Computed values

Calculations on rhombohedral ZrTiN₂ [#166] with PBEsol, quasi-harmonic to first order, at constant pressure yield a heat capacity at constant pressure at 300 K by PBEsol of 78.8 J/(mol K).